Calculated properties

## BiCuW2O8 in P2/c
HSEsol results
net magnetic moment: 0.00 μB per formula unit

## KFe2Ge4O11(OH) in C2/m
r²SCAN+U results
net magnetic moment: 0.00 μB per formula unit

## MoCoPt2 in Cmcm
DFT-r2SCAN results
net magnetic moment: 0.00 μB per formula unit

## Sr4MnPdO6 in C2/m
DFT-HSE06 results
remark: another spin order may be lower
net magnetic moment: 5.00 μB per formula unit